DFT results

Task: estimate the DFT-LDA result for Ag$_2$NiCu intermetallic [No. 123].
Answer: unit cell volume 53.65 Å³, number of formula units Z 1 and volume per atom 13.41 Å³

Task: estimate the r2SCAN meta-GGA result for Al2SiO5 [Cmcm].
Answer: unit cell volume (32 atoms) 294.4 Å³

Q: What does r2SCAN+rVV10 give for Sr$_2$Au$_2$Bi intermetallic [No. 127]?
A: The unit cell volume is 280.0 Å³ and the number of formula units Z is 2.

Task: estimate the r2SCAN+D3 result for layered LiVO$_2$ [No. 166].
Answer: unit cell volume (hexagonal axes) 103.4 Å³ and number of atoms in the cell 12

Q: What does MACE-MPA-0 (machine-learned potential) give for CaC2-type lanthanum dicarbide?
A: The unit cell volume (6 atoms) is 103.0 Å³.

Task: estimate the r2SCAN meta-GGA result for Tl$_2$Sb$_2$O(PO$_4$)$_2$ [No. 60].
Answer: unit cell volume (Z = 4) 1115 Å³

Task: estimate the r2SCAN meta-GGA result for NiAg9 [P-6m2].
Answer: unit cell volume 166.9 Å³ and number of atoms in the cell 10

Task: estimate the N12 result for MgCuGaTe3 [Cm].
Answer: unit cell volume 348.3 Å³ and number of formula units Z 2

Task: estimate the r2SCAN meta-GGA result for lanthanum monosulfide [No. 139].
Answer: unit cell volume 102.1 Å³ and number of atoms in the cell 4

Q: What does PET-MAD-S 1.6 (machine-learned potential) give for the lithium tantalum oxide Li$_7$TaO$_6$ [No. 146]?
A: The unit cell volume (hexagonal axes, 42 atoms) is 384.3 Å³.

Task: estimate the OFR2 result for the lutetium palladium germanide Lu$_2$Pd$_2$Ge [No. 71].
Answer: unit cell volume 191.5 Å³, number of atoms in the cell 10 and volume per atom 19.15 Å³

Task: estimate the DFT (PBEsol) result for HfRh intermetallic [No. 221].
Answer: unit cell volume 33.55 Å³, number of formula units Z 1 and volume per atom 16.78 Å³

Task: estimate the PET-OMat-S (machine-learned potential) result for YCuSnS3 [#40].
Answer: unit cell volume (24 atoms) 530.3 Å³

Task: estimate the r2SCAN meta-GGA result for ordered Sn$_{0.5}$Ge$_{0.5}$Se [No. 5].
Answer: unit cell volume 825.1 Å³ and number of atoms in the cell 32

Q: What does r2SCAN+rVV10 give for Er2TeS2 [Immm]?
A: The unit cell volume is 287.8 Å³ and the number of formula units Z is 2.

Task: estimate the HISS result for ZnIn3AsS4 [P1].
Answer: unit cell volume 230.1 Å³ and number of atoms in the cell 9

Task: estimate the r2SCAN meta-GGA result for Ca2Ag3In2 [C2/m].
Answer: unit cell volume (Z = 2) 338.0 Å³

Task: estimate the r2SCAN+rVV10 result for TlAgICl [No. 156].
Answer: unit cell volume 137.2 Å³ and number of atoms in the cell 4

Q: What does DFT (PBEsol) give for CaBr$_2$Cl$_2$ [No. 2]?
A: The unit cell volume is 287.6 Å³ and the number of atoms in the cell is 10.

Task: estimate the DFT (PBE) result for SnMoO4F2 [Pmmm].
Answer: unit cell volume 124.8 Å³ and number of atoms in the cell 8

Q: What does r2SCAN meta-GGA give for the scandium gold tin oxide Sc$_4$AuSnO [No. 63]?
A: The unit cell volume is 543.2 Å³, the number of atoms in the cell is 28 and the volume per atom is 19.40 Å³.

Task: estimate the PET-OMat-S (machine-learned potential) result for VIr$_4$Ni$_3$ intermetallic [No. 139].
Answer: unit cell volume (16 atoms) 207.7 Å³

Q: What does r2SCAN meta-GGA give for CdHgSSe [No. 31]?
A: The unit cell volume is 219.3 Å³, the number of formula units Z is 2 and the volume per atom is 27.41 Å³.

Q: What does PET-MAD-S 1.6 (machine-learned potential) give for the niobium molybdenum oxide NbMoO$_5$ [No. 51]?
A: The unit cell volume is 173.5 Å³, the number of formula units Z is 2 and the volume per atom is 12.40 Å³.

Q: What does r2SCAN+rVV10 give for the copper zinc tantalum telluride CuZnTaTe$_4$ [No. 23]?
A: The unit cell volume is 421.8 Å³ and the number of formula units Z is 2.

Task: estimate the HSE06 hybrid DFT result for beta-Cu$_3$Ti.
Answer: unit cell volume (Z = 2) 103.2 Å³

Q: What does r2SCAN+U give for the manganese chromium oxide MnCrO$_3$ [No. 9]?
A: The unit cell volume is 199.4 Å³ and the number of formula units Z is 4.

Task: estimate the SevenNet-0 (machine-learned potential) result for the barium zirconium lead oxide Ba$_2$ZrPbO$_6$ [No. 123].
Answer: unit cell volume 159.3 Å³, number of atoms in the cell 10 and volume per atom 15.93 Å³

Task: estimate the r2SCAN+rVV10 result for C$_{12}$H$_{10}$N$_2$ [No. 7].
Answer: unit cell volume (Z = 2) 456.5 Å³

Task: estimate the optB86b-vdW result for rocksalt ytterbium monoselenide [No. 225].
Answer: unit cell volume (Z = 4) 194.0 Å³

Q: What does r2SCAN meta-GGA give for the hafnium niobium nitride Hf$_5$Nb$_2$N$_7$ [No. 2]?
A: The unit cell volume (Z = 1) is 159.7 Å³.

Task: estimate the DFT (PBEsol) result for Mo$_3$Te$_2$S$_2$ [No. 12].
Answer: unit cell volume 268.3 Å³, number of formula units Z 2 and volume per atom 19.16 Å³